First-principles data

r2SCANh run on O1 V1 in Pmmn finished: band gap calculated with the r2SCANh hybrid functional = 2.88 eV, r²SCANh direct–fundamental gap difference = 0.41 eV
r2SCANh run on Ca1 O6 Te1 V1 in P-31c finished: band gap calculated with the r2SCANh hybrid functional = 2.09 eV, r²SCANh direct–fundamental gap difference = 0.01 eV